First-principles data

With PBEsol, we obtain for NiCoLaB2 (I-4m2, #119) a volume of the unit cell of 128.2 Å³ and a number of formula units Z of 2.
Calculations on Ti5WC3N3 (P4mm, #99) with HSE06 yield a volume of the unit cell (12 atoms) of 116.2 Å³ and a volume per atom of 9.685 Å³.